Computed values

FeCoRuGe (F-43m)
functional: r2SCAN
bulk modulus: 224 GPa

cubic Bi2Sn2O7, [110] axis strained uniaxially by -2%
functional: PET-MAD-S 1.6+D3(BJ) (machine-learned potential)
energy relative to the unstrained cell: 3.443 meV/atom
uniaxial stress, positive in tension: -4.116 GPa

olivine MgFeSiO4
functional: r2SCAN+U
elastic constant (C11): 198 GPa
elastic constant (C12): 82.5 GPa
elastic constant (C13): 85.9 GPa
elastic constant (C22): 223 GPa
elastic constant (C23): 85.7 GPa
elastic constant (C33): 307 GPa

FeGaAl (I4mm), double counting: fixed, bands: r2scan, kelvin: 600
functional: r2SCAN+DMFT at 600 K with a fixed double counting
magnetic ions' share of the states at the poorer edge of the gap by DMFT, taken as 0 if there is no gap or a wide band sets it: 0.00 %
mean lasting moment of the Fe atoms by DMFT: 0.13 μB

SnS2 (R-3m), Al at the Sn position, Wyckoff site 6c, atomic coordinates 0, 0, 0.44
functional: HSE06
remark: further charges may be stable
transition level above valence band (+1/-1): 0.63 eV
transition level below conduction band (+1/-1): 1.63 eV

Ba3Sr3As4P2 (P-62m)
functional: r2SCAN+rVV10
electrons per atom (filled shells, Ba 5p): 6.0
band centre from the valence band top (filled shells, Ba 5p): -13.00 eV
electrons per atom (filled shells, As 4s): 1.8
band centre from the valence band top (filled shells, As 4s): -9.62 eV
electrons per atom (filled shells, As 4p): 4.4
band centre from the valence band top (filled shells, As 4p): -1.62 eV

TiVSn2S8 (P-3m1), under biaxial strain of -3.6% in the (0001) plane
functional: rVV10
lattice constant a: 3.450 Å
lattice constant c: 23.69 Å
density: 4.031 g/cm³
mean distance to the nearest neighbour: 2.489 Å
shortest distance from V to its first shell of neighbours: 2.420 Å
longest distance from V to its first shell of neighbours: 2.420 Å

paraelectric SbSI, at the r2SCAN+rVV10 geometry
functional: r2SCAN
remark: of the electrons alone, at long wavelengths
refractive index: 3.01
birefringence: 0.952
expt.: SbSI (phase not stated): refractive index = 3.63 (single crystal, at 633 nm, middle principal value)

Ta2CTeS (P3m1)
functional: r2SCAN+rVV10
energy of formation: -0.83 eV/atom

MgS (Pmmn)
functional: r2SCAN
elastic Debye temperature: 335.5 K

glassy Hf33.33O66.67 (at.%), Pt at the Hf position, averaged over sites
functional: HSE06
remark: this method missed its lab check; a learned potential made the glass; only 3 of 6 sites gave a value
vertical level above valence band (charge -2 to -3): 5.67 eV
vertical level below conduction band (charge -2 to -3): -0.04 eV

C16H20S2Si2 (P21/c)
functional: r2SCAN + spin-orbit coupling
r2SCAN gap with the coupling: 2.42 eV